First-principles data

| Crystal | Space group | Functional | Result |
|---|---|---|---|
| Ho2HfS5 | Pnma | DFT (r2SCAN) | cell volume (Z = 4) 639.0 Å³ |
| monoclinic CuCd<sub>2</sub>GaSe<sub>2</sub>S<sub>2</sub> | Cm | r2SCAN+rVV10 | unit cell volume (Z = 2) 368.6 Å³ |
| monoclinic ordered Sc<sub>0.25</sub>In<sub>0.25</sub>Ga<sub>0.25</sub>Al<sub>0.25</sub>N | Pm | PET-MAD-S 1.6 (machine-learned potential) | unit-cell volume 103.3 Å³; number of atoms in the cell 8 |
| rhombohedral NbSSe | R3m | PBE+D3(BJ) | volume of the unit cell (hexagonal axes, 9 atoms) 177.1 Å³ |
| orthorhombic ScZr<sub>2</sub>N<sub>3</sub> | Immm | DFT (r2SCAN) | cell volume 141.7 Å³; number of formula units Z 2; volume per atom 11.81 Å³ |
| cubic Li<sub>3</sub>La | Pm-3m | SCAN | cell volume V 111.3 Å³; number of formula units Z 1 |
| MgCd4S5 | I-4 | PBEsol+D3(BJ) | volume of the unit cell 479.1 Å³; number of atoms in the cell 20; volume per atom 23.96 Å³ |
| tetragonal LiSn<sub>4</sub>Te<sub>5</sub> | I4/mmm | r2SCAN+rVV10 | unit cell volume (Z = 2) 603.2 Å³; volume per atom 30.16 Å³ |
| tetragonal TiNb<sub>2</sub>Mn<sub>3</sub> | P4/mmm | DFT (PBEsol) | unit cell volume (Z = 1) 80.79 Å³; volume per atom 13.47 Å³ |
| orthorhombic ordered Cd<sub>0.25</sub>Mg<sub>0.75</sub>S<sub>0.75</sub>Se<sub>0.25</sub> | Amm2 | DFT (PBEsol) | volume of the unit cell 382.6 Å³; number of atoms in the cell 16 |
| CuSnSiP3 | Cm | DFT (r2SCAN) | unit cell volume (24 atoms) 480.6 Å³ |
| Ni6Sn2B | Fm-3m | DFT (r2SCAN) | unit cell volume 430.2 Å³; number of formula units Z 4 |
| tetragonal Sr<sub>2</sub>HfTiO<sub>6</sub> | I4/m | DFT (PBEsol) | conventional cell volume 252.3 Å³; number of formula units Z 2; volume per atom 12.62 Å³ |
| tetragonal TiNi<sub>6</sub>Pt<sub>4</sub>ZnAl<sub>8</sub> | I4/mmm | DFT (PBEsol) | conventional cell volume (Z = 2) 511.2 Å³ |
| monoclinic BaAgSbSe<sub>3</sub> | P2<sub>1</sub>/m | DFT (LDA) | volume of the conventional unit cell (Z = 2) 314.2 Å³; volume per atom 26.19 Å³ |
| orthorhombic InAl<sub>3</sub>SbAs<sub>3</sub> | Pmm2 | DFT (r2SCAN) | unit cell volume 206.2 Å³; number of formula units Z 1 |
| CrO | P42/mmc | DFT (r2SCAN) | cell volume V (4 atoms) 46.08 Å³ |
| chalcopyrite CuInTe<sub>2</sub> | - | DFT (PBEsol) | unit-cell volume 473.0 Å³; number of atoms in the cell 16 |
| Hg5Se4Te | I-4m2 | DFT (PBE) | unit cell volume 639.8 Å³; number of atoms in the cell 20 |
| triclinic YMg<sub>3</sub>Al<sub>5</sub>Si<sub>3</sub>N<sub>12</sub> | P1 | DFT (r2SCAN) | unit cell volume 264.2 Å³; number of atoms in the cell 24; volume per atom 11.01 Å³ |
| cubic SiF<sub>4</sub> | I-43m | HSE06+D3 | conventional cell volume 159.8 Å³; number of atoms in the cell 10; volume per atom 15.98 Å³ |
| Rb2CuVO4 | Pmn21 | hybrid DFT (HSE06) | cell volume V 379.5 Å³; number of atoms in the cell 16 |
| orthorhombic HfZrZn<sub>2</sub>Ga | Amm2 | DFT (r2SCAN) | volume of the unit cell (10 atoms) 172.9 Å³; volume per atom 17.29 Å³ |
| orthorhombic InGaS<sub>3</sub> | Cmc2<sub>1</sub> | HSE06+D3 | unit cell volume 430.0 Å³; number of atoms in the cell 20; volume per atom 21.50 Å³ |
| orthorhombic Na<sub>3</sub>H<sub>2</sub>I | Immm | DFT (r2SCAN) | unit-cell volume 244.1 Å³; number of formula units Z 2; volume per atom 20.34 Å³ |
| cubic MgHg<sub>3</sub>S<sub>4</sub> | P-43m | DFT (r2SCAN) | unit cell volume 201.1 Å³; number of formula units Z 1 |
| orthorhombic VMoB<sub>2</sub> | Amm2 | TM | unit cell volume (Z = 2) 77.03 Å³; volume per atom 9.629 Å³ |
| Ta3W2Ru3 | Imm2 | DFT (PBEsol) | unit-cell volume 249.0 Å³; number of atoms in the cell 16 |
| tetragonal ScGa<sub>3</sub>Al<sub>2</sub> | P4mm | DFT (r2SCAN) | unit-cell volume 399.8 Å³; number of atoms in the cell 24 |
| rhombohedral Zr<sub>2</sub>Pt<sub>2</sub>GeSi | R3m | DFT (PBEsol) | unit cell volume (hexagonal axes) 340.1 Å³; number of formula units Z 3 |
| tetragonal Mn<sub>4</sub>Co<sub>5</sub>Ga | P4/mmm | r2SCAN+rVV10 | volume of the conventional unit cell (10 atoms) 114.7 Å³; volume per atom 11.47 Å³ |
| tetragonal La<sub>5</sub>AgIn<sub>4</sub> | P4/mmm | DFT (PBEsol) | cell volume V (10 atoms) 286.8 Å³ |